DFT results

compound & space group & case & functional & remark & result & observed \\
\hline
paralaurionite (lead hydroxychloride) & - & - & r2SCAN+rVV10 & - & elastic constant (C11) 76.5 GPa; elastic constant (C12) 33.8 GPa; elastic constant (C13) 25.0 GPa; elastic constant (C22) 63.6 GPa; elastic constant (C23) 26.8 GPa; elastic constant (C33) 46.9 GPa & - \\
cubic Pd(111)/tetragonal Ta$_2$Si(112) stack & - & - & r2SCAN+rVV10 & - & work of separation 4.74 J/m²; shortest distance across 2.25 Å; contact potential 1.18 eV & - \\
Rh(001) in contact with WO$_3$(010) (monoclinic tungsten trioxide structure) & - & - & r2SCAN+rVV10 with HSE06 band edges & - & electron barrier 0.05 eV & - \\
monoclinic BaTh(PO4)2 & C2/c, #15 & - & r2SCAN0 & - & energy of formation -3.30 eV per atom & - \\
LaAuCu2 & R3m & - & HSE06 & - & lowest optical phonon at the zone centre (negative if imaginary) 69.71 cm⁻¹ & - \\
rhombohedral Cs$_2$Zn$_3$NpF$_{12}$ & R-3m & - & r2SCAN+U & - & field gradient Vzz (Cs) 0.34 ×10²¹ V/m²; field gradient's asymmetry (Cs) 0.00; quadrupole coupling size (Cs) 0.028 MHz; highest NQR line (Cs) 0.006 MHz; field gradient Vzz (Zn) 7.41 ×10²¹ V/m²; field gradient's asymmetry (Zn) 0.21 & - \\
monoclinic SbS$_2$ & P2$_1$ & - & r2SCAN+rVV10 & - & calculated least direct gap 1.32 eV; calculated band gap with spin-orbit coupling 1.23 eV & - \\
orthorhombic molybdenum monocarbide & Cmcm & at p = 12 GPa & PET-OMAD-S (machine-learned potential) & - & lowest optical phonon at the zone centre (negative if imaginary) 89.21 cm⁻¹ & - \\
rhombohedral InSnSbSe & R3m & - & r2SCAN+rVV10 & - & states at the Fermi level per eV per atom of its element (In 5s) 0.008; states at the Fermi level per eV per atom of its element (In 5p) 0.004; states at the Fermi level per eV per atom of its element (Sn 5s) 0.052; states at the Fermi level per eV per atom of its element (Sn 5p) 0.025; states at the Fermi level per eV per atom of its element (Sb 5s) 0.004; states at the Fermi level per eV per atom of its element (Sb 5p) 0.012 & - \\
Mg7Si4O14(OH)2 & C2 & - & r2SCAN0 & in the model cell's axes, which needn't be the real crystal's & elastic constant C11 282 GPa; elastic constant C12 71.1 GPa; elastic constant C13 94.0 GPa; elastic constant C33 308 GPa; elastic constant C44 98.4 GPa; elastic constant C66 93.2 GPa & - \\
tetragonal Si$_3$S$_4$ & I-4 & - & r2SCAN+rVV10 & - & density 2.31 g/cm³; energy above competing phases 40 meV/atom; cohesive energy 4.43 eV/atom & - \\
monoclinic CaP$_2$S$_6$ & C2/c & - & r2SCAN & - & rms displacement at 298 K (S, a) 0.133 Å; rms displacement at 298 K (S, b) 0.157 Å; rms displacement at 298 K (S, c) 0.140 Å & - \\
NaLiCO3 & P1 & (011) surface, ending in Li over Li and O, from the bulk band edges & HSE06 & - & surface ionization energy 6.28 eV & - \\
Pb$_{0.5}$Ta$_{0.5}$O$_{1.75}$ glass & - & - & r2SCAN+rVV10 & a learned potential made the glass; this method failed its lab check; its conductivities tend to be low & Allen-Feldman thermal conductivity (100 K) 0.248 W/(m K); Allen-Feldman thermal conductivity (150 K) 0.319 W/(m K); Allen-Feldman thermal conductivity (200 K) 0.371 W/(m K); Allen-Feldman thermal conductivity (250 K) 0.410 W/(m K); Allen-Feldman thermal conductivity (400 K) 0.474 W/(m K); Allen-Feldman thermal conductivity (500 K) 0.494 W/(m K) & - \\
orthorhombic BiGaO$_4$ & Cmmm & - & r2SCAN & - & field gradient's asymmetry (Bi) 0.99; quadrupole coupling size (Bi) 219 MHz; highest NQR line (Bi) 33.4 MHz; field gradient Vzz (Ga) 3.69 ×10²¹ V/m²; field gradient's asymmetry (Ga) 0.51 & - \\
cubic Mg$_3$NF$_3$ (100) surface & Pm-3m & - & r2SCAN & - & surface energy 0.90 J/m² & - \\
orthorhombic Ta$_3$WRu$_2$ & Imma & - & r2SCAN & metallic, and in good metals electrons carry most of the heat & bulk over shear modulus 2.39; longitudinal sound speed 5.12 km/s; transverse sound speed 2.65 km/s; mean sound speed 2.97 km/s; Debye temperature 350 K; minimum lattice thermal conductivity 0.91 W/(m K) & - \\
rhombohedral Pu$_2$SeF$_4$ & R-3m & - & r2SCAN & - & magnetisation 1.05 T & - \\
lithium tungstate-IV & C2/c & - & r2SCAN+D3(BJ) & - & energy of formation -2.44 eV per atom & Li2WO4 (R-3): formation enthalpy -1603 kJ/mol \\
KV2Br6 & P-31m & - & SevenNet-0 (machine-learned potential) & - & shear modulus (Hill average) 5.65 GPa; Young's modulus (Hill average) 15.11 GPa; elastic constant C11 29.06 GPa; elastic constant C12 14.66 GPa; elastic constant C13 10.41 GPa; elastic constant C33 16.92 GPa & - \\
monoclinic LaNb$_7$O$_{12}$ & P2$_1$/c & n-type conduction & HSE06 & - & Seebeck coefficient at 900 K (doping 1e+18 per cm³) -605 μV/K; Seebeck coefficient at 900 K (doping 1e+19 per cm³) -512 μV/K; Seebeck coefficient at 900 K (doping 1e+20 per cm³) -316 μV/K; Seebeck coefficient at 900 K (doping 1e+21 per cm³) -122 μV/K & - \\
BaCu2SnS4 & C2 & - & r2SCAN & - & gap slope with pressure 36.2 meV/GPa; calculated gap slope with log volume -1.32 eV; calculated least direct gap slope with log volume -2.22 eV; hydrostatic bulk modulus 36.3 GPa & - \\
pyrite iridium oxide & - & -3% biaxial strain parallel to (001) & r2SCAN & - & calculated band gap 0.00 eV & unstrained IrO2 (rutile, P42/mnm): band gap 0 eV (metallic, no gap) \\
triclinic SrBiVO$_5$ (100) surface & P-1 & - & r2SCAN+rVV10 & - & surface energy 0.68 J/m² & - \\